compound  space group  method  result
Zn2Sn2PAs3  P1  PET-OMat-S (machine-learned potential)  volume of the unit cell (8 atoms) 204.1 Å³; volume per atom 25.51 Å³
natrite (soda ash)  -  PET-OMAD-S (machine-learned potential)  volume of the unit cell 276.9 Å³; number of formula units Z 4
Ga2AlInAs2BiSb  Pm  PBE+D3  volume of the unit cell (8 atoms) 228.4 Å³
Ta4Nb4NiPd3 intermetallic  I4mm  PET-OMAD-S (machine-learned potential)  volume of the unit cell 390.8 Å³; number of atoms in the cell 24